First-principles data

1. Mg4InSe5 in I4/mmm: PET-OMAD-S (machine-learned potential) cell volume V 423.8 Å³, number of atoms in the cell 20
2. NbMnCo2 in Fm-3m: DFT-r2SCAN cell volume V 212.2 Å³, number of formula units Z 4
3. Hg4BeSeTe4 in R3m: revPBE+D3(BJ) cell volume V (hexagonal axes, Z = 3) 936.5 Å³
4. Ti3NiPd2Ge2Si in Amm2, #38: DFT-PBEsol cell volume V (18 atoms) 258.7 Å³, volume per atom 14.37 Å³
5. NiPt in Amm2, #38: EAM (force field) cell volume V 150.2 Å³, number of formula units Z 6, volume per atom 12.52 Å³
6. wurtzite CdSe in P63mc: Stillinger-Weber (force field) cell volume V 110.7 Å³, number of formula units Z 2
7. ScNi2Ga7 in I4/mmm: SevenNet-0 (machine-learned potential) cell volume V 323.1 Å³, number of formula units Z 2
8. LaTcSi3 in I4mm, #107: DFT-PBEsol cell volume V (Z = 2) 181.8 Å³